Calculations on n-type conduction in orthorhombic MgO3Zn2 in Imm2, no. 44 with r2SCAN + spin-orbit coupling yield a S at carrier concentration 1e+18 cm⁻³ and T = 900 K of -472 μV K⁻¹, a S at carrier concentration 1e+19 cm⁻³ and T = 900 K of -277 μV K⁻¹ and a S at carrier concentration 1e+20 cm⁻³ and T = 900 K of -112 μV K⁻¹.

Calculations on NiVBr6 in P-31m with r2SCAN+U+rVV10 yield a DOS effective mass md* of the conduction band of 5.7 m_e, an effective density of states for electrons at T = 300 K of 3.4e+20 cm⁻³, a splitting between the lowest CB and the next like-spin CB of 0.00 eV, a ΔE from CBM to opposite-spin CBM of 1.19 eV, a hole effective mass of 1.7 m_e and a hole density-of-states effective mass of 2.2 m_e.

Calculations on the KF (100)/MgBr2 (0001) heterointerface with r2SCAN+rVV10 with HSE06 band edges yield a valence-band edge of KF above that of MgBr2 of 0.104 eV and a conduction-band edge of KF above that of MgBr2 of 3.04 eV.

With r2SCAN meta-GGA, we obtain for La3Pd4Ag2 in C2/m an E_f of -0.66 eV atom⁻¹.

With HSE06 hybrid DFT, we obtain for F on O's site in tetragonal PbTiO3 in P4mm (site 1b at 0.5 0.5 0.84) (remark: further charges may be stable) a zero-phonon line for hole capture in charge state 0 of 2.35 eV, a relaxation energy E_rel (hole capture, initial charge 0) of 1.01 eV, a ⟨ħω⟩ (h⁺ capture, initial q = 0) of 82 meV, a HR factor S, lower limit (h⁺ capture, charge state 0) of 12.4, a crossing-point barrier for nonradiative multiphonon hole capture by the center in charge state 0 of 0.44 eV and a peak emission energy Eem for hole capture at charge 0 (if radiative) of 1.34 eV.

Calculations on rhombohedral AgLaPd2 in R-3m, no. 166 with r2SCAN meta-GGA yield an ωp of 4.83 eV, a square root of the mean-square Fermi velocity of 6.79 ×10⁵ m/s, a λ × ρ0 of 14.6 ×10⁻¹⁶ Ω m², a min. plasma freq. of 3.45 eV, a plasma frequency along the direction where it is highest of 5.38 eV and a ρ × λ (best axis) of 12.0 ×10⁻¹⁶ Ω m².

Calculations on rhombohedral As2SSe2 in R-3m, no. 166 with HSE06 + spin-orbit coupling yield an intrinsic Seebeck coefficient at 600 K of -199 μV K⁻¹ and an intrinsic Seebeck coefficient at 900 K of -116 μV K⁻¹.

With r2SCAN+rVV10, we obtain for orthorhombic Ag2S3 in Fdd2, no. 43 an energy above hull (E_hull) of 113 meV atom⁻¹, a cohesive energy of 3.10 eV atom⁻¹ and a crystallographic density Dx of 4.64 g/cm^3.

With HSE06 + spin-orbit coupling, we obtain for holes in the valence band of orthorhombic CuGaS2 in Pmn21, no. 31 a S at carrier concentration 1e+18 cm⁻³ and T = 300 K of 510 μV K⁻¹, a S at carrier concentration 1e+19 cm⁻³ and T = 300 K of 314 μV K⁻¹, a S at carrier concentration 1e+20 cm⁻³ and T = 300 K of 135 μV K⁻¹ and a S at carrier concentration 1e+21 cm⁻³ and T = 300 K of 20 μV K⁻¹.

With r2SCAN meta-GGA, we obtain for orthorhombic Ge6NbZr2 in C222, no. 21 a nearest-neighbour spacing d(Ge–Ge) of 2.71 Å, a minimum niobium–germanium bond distance d_min of 2.72 Å and a minimum zirconium–germanium bond distance d_min of 2.75 Å.

Calculations on tetragonal AlGa4Mg2 in I4/mmm, no. 139 with r2SCAN meta-GGA yield a R(450 nm) of 71 %, a R(550 nm) of 71 %, a R(633 nm) of 68 % and a R(650 nm) of 66 %.

Calculations on tetragonal Ba2Pt4RhSb3 in P-4m2, no. 115 with r2SCAN meta-GGA yield a number of 5p electrons per barium atom in filled states of 6.0, a mean energy of the filled barium 5p states measured from the Fermi level of -13.32 eV, a number of 4d electrons per rhodium atom in filled states of 8.4, a mean energy of the filled rhodium 4d states measured from the Fermi level of -1.93 eV, a number of 5d electrons per platinum atom in filled states of 9.2 and a mean energy of the filled platinum 5d states measured from the Fermi level of -3.37 eV.

With linear response in r2SCAN, we obtain for monoclinic CaPdSi in P21/c, no. 14 an EPC constant λ of 0.53.

With r2SCAN meta-GGA, we obtain for orthorhombic GeO8Ti3 in C222, no. 21 a DOS effective mass md* of the conduction band of 1.8 m_e, an effective density of states for electrons at T = 300 K of 6.2e+19 cm⁻³, a gap to the next-higher conduction band of 0.38 eV, a hole effective mass of 3.5 m_e, a hole density-of-states effective mass of 6.0 m_e and a valence band effective density of states Nv at 300 K of 3.7e+20 cm⁻³.

With r2SCAN meta-GGA, we obtain for tetragonal GeSe4Zn2 in I-42m, no. 121 (at 600 K) a median phonon mean free path for heat conduction of 39 nm, a median heat-carrier speed of 2.1 km/s and a τ_median of heat-conducting phonons of 18 ps.

With r2SCAN meta-GGA, we obtain for orthorhombic Ag6Mg6Y in Immm, no. 71 a spectral width of the hyperbolic regime of 0.00 eV and an average interband dielectric loss factor ε″ over the 800–2500 nm band of 48.

In experiments on unstrained La2O3 (P-3m1), the band gap is 6.0 eV. With optB88-vdW, we obtain for hexagonal La2O3 in P-3m1 (+3% uniaxial strain along [11-20], other dimensions held) a calculated VBM–CBM gap of 3.73 eV.

With DFT (PBEsol), we obtain for orthorhombic O2Sr in Cmcm, no. 63 (-1% biaxial strain in the (001) plane) a softest optical mode frequency at q = 0 (negative if unstable) of 103.1 cm⁻¹, a one-third of the trace of the high-frequency dielectric tensor of 2.887 and an orientationally averaged refractive index in the long-wavelength limit of 1.699.

Calculations on orthorhombic F4MgMn in Cmmm, no. 65 with r2SCAN+U yield a Curie–Weiss θ of 3.2 K.

With SevenNet-l3i5 (machine-learned potential), we obtain for Cd substituting for Ag in PtAgBi6 in R-3 (1 in 4) a substitution energy E_sub of -0.03 eV.

With r2SCAN meta-GGA, we obtain for orthorhombic Mo2Si3Ta2W in Ibam, no. 72 a L* of 79, a CIELAB a* (+ red, − green) of 1, a CIE b* of 1 and a CIELAB chroma of 1.

With r2SCAN+U, we obtain for Ni3O4 in C2/m a 11 component of the elastic stiffness tensor in Voigt notation of 255 GPa, a 12 component of the elastic stiffness tensor in Voigt notation of 108 GPa, a 13 component of the elastic stiffness tensor in Voigt notation of 97.0 GPa, a 22 component of the elastic stiffness tensor in Voigt notation of 341 GPa, a 23 component of the elastic stiffness tensor in Voigt notation of 105 GPa and a 33 component of the elastic stiffness tensor in Voigt notation of 275 GPa.

Calculations on n-type conduction in monoclinic CdCu2Se3SiTe in Cm, no. 8 with r2SCAN + spin-orbit coupling (remark: The undoped crystal's own electrons and holes change the coefficient by 10 μV/K or more up to 10¹⁸ per cm³ at 900 K, and the second set's often at heavier doping and lower temperature too. Those values hang on the gap, and on giving electrons and holes the same relaxation time. r2SCAN usually makes a gap too narrow. HSE06 gives these bands a gap of 1.28 eV) yield a maximum S²σ/τ at 300 K of 2.1 ×10¹⁰ W/(m K² s), a maximum S²σ/τ at 600 K of 8.3 ×10¹⁰ W/(m K² s) and a maximum S²σ/τ at 900 K of 18 ×10¹⁰ W/(m K² s).

Calculations on monoclinic AsO5V in P21/c, no. 14 (at 600 K) with r2SCAN+rVV10 yield a v_median of heat carriers along the axis of largest κ of 2.6 km/s and a median lifetime of phonons carrying heat along the best-conducting direction of 3.5 ps.